Simulation summary

compound  space group  method  unit cell volume (Z = 2) [Å³]  volume per atom [Å³]
Ca4BiTe2Br  P2  PET-OMat-S+D3(BJ) (machine-learned potential)  497.3  31.08